| compound | symmetry | observed | method | remark | formation energy from the elements [eV atom⁻¹] |
|---|---|---|---|---|---|
| Ag3NiF7 | C2/m | - | r2SCAN+U | - | -1.5 |
| trigonal Al₂MgO₆Sn | P3̄m1, #164 | - | MS2 | doubtful: it includes the strain energy of another functional's geometry | -2.6 |
| orthorhombic AgBa₃HgKSb₂ | Pmm2, #25 | - | r2SCAN meta-GGA | - | -0.8 |
| hexagonal Al₃Hf₃Ni₂Rh | P6̄2m, #189 | - | r2SCAN meta-GGA | - | -0.7 |
| hexagonal HfNi₇ | P6̄m2, #187 | - | DFT (PBEsol) | - | -0.2 |
| La3RhS2 | I4/mmm | - | r2SCAN meta-GGA | - | -1.9 |
| CaTa2O6 | Pnma | - | r2SCAN meta-GGA | - | -3.3 |
| tetragonal Ir₁₂Mn₃V | P4/mmm, #123 | - | r2SCAN meta-GGA | - | -0.3 |
| NpPt6B2 | P6/mmm | - | r2SCAN meta-GGA | - | -0.7 |
| chalcopyrite CdGeAs2 | I-42d | formation enthalpy -64.8 kJ/mol, or -0.168 eV/atom | r2SCAN meta-GGA | - | -0.2 |
| monoclinic Al₂CoNi | Cm, #8 | - | MACE-MPA-0 (machine-learned potential) | - | -0.5 |
| tetragonal Cd₂Cl₂F₅Rb₃ | I4/mmm, #139 | - | r2SCAN meta-GGA | - | -2.5 |
| Nb3W5 | Im-3m | - | PET-MAD-S 1.6 (machine-learned potential) | - | 0.0 |
| rhombohedral HNaSeZn | R3̄m, #166 | - | r2SCAN meta-GGA | - | -0.7 |
| cubic Ge₃Pa | Pm3̄m, #221 | - | r2SCAN meta-GGA | - | -0.4 |
| orthorhombic MgTaZr₂ | Cmmm, #65 | - | r2SCAN+SOC | doubtful: it includes the strain energy of another functional's geometry | 0.1 |
| Al4SnSiSe2 | I-4 | - | rSCAN | doubtful: it includes the strain energy of another functional's geometry | -0.3 |
| monoclinic CuFeLi₂O₄ | P2/m, #10 | - | r2SCAN+U | - | -1.6 |
| LaTe3 | Cmcm | - | MS2 | - | -1.2 |
| SrMgPd2Ga | I-4m2 | - | PET-OMAD-S (machine-learned potential) | - | -0.6 |
| trigonal CaCu₂Te₂ | P3̄m1, #164 | - | DFT-LDA | - | -0.6 |
| orthorhombic B₆Hf₅ | Cmmm, #65 | - | r2SCAN meta-GGA | - | -0.9 |
| Ba3Bi2 | P-3m1 | - | DFT (PBEsol) | - | -0.9 |
| trigonal Hf₂SeTe₃ | P3̄m1, #164 | - | r2SCAN+D3(BJ) | - | -1.1 |